DFT results

r2SCAN with HSE06 band edges predicts that S on the Zn site in Zn4BeS5 (#119) (site 4e at 0 0 0.41) has a (+/2+) double donor level above the valence band of 0.19 eV, a (+/2+) double donor level below the conduction band of 3.56 eV, a (0/+) donor level above the valence band of 0.77 eV, a (0/+) donor level below the conduction band of 2.98 eV, a (-/0) acceptor level above the valence band of 1.85 eV and a (-/0) acceptor level below the conduction band of 1.90 eV.